First-principles data

Formula; Symmetry; Case; Theory; Frequency ω at which the normalized cumulative κL reaches 50% [cm-1]; Frequency ω at which the normalized cumulative κL reaches 90% [cm-1]
BaSr2Si3O9; P-1; at 300 kelvin; DFT-r2SCAN; 48; 197